DFT results

At the DFT (r2SCAN) level, Nd2MgZrO6 (space group P21/c) (remark: 4f moments left out) shows a net moment per formula unit of 0.00 μB.